Within MACE-MPA-0 (machine-learned potential), GaAl2BN4 [Aem2] is found to have a cell volume of 305.7 Å³ and a number of formula units Z of 4. MgY4Te5 [I4/m, tetragonal] was studied in PBEsol, where its cell volume equals 554.4 Å³ and its number of atoms in the cell equals 20. Within r²SCAN, PrYMg4 [F-43m, cubic] is found to have a unit cell volume (Z = 4) of 643.4 Å³. MgCoO2 [Cm, monoclinic] was studied in rigid-ion Morse (force field), where its unit cell volume (8 atoms) equals 96.18 Å³ and its volume per atom equals 12.02 Å³.